First-principles data

r2SCAN meta-GGA predicts that TbFe2SiC in Cmcm, orthorhombic has a formation energy from the elements of -0.5 eV/atom. HSE06 hybrid DFT gives a pair made of a N-on-O substitution and a C-on-Al substitution in sapphire (Al2O3) (remark: the host may rearrange around C_Al(-2)) a binding energy for C_Al (q = -2) + N_O (q = -1) -> (C_Al–N_O) (q = -3) (energy cost of separating the pair) of 0.92 eV.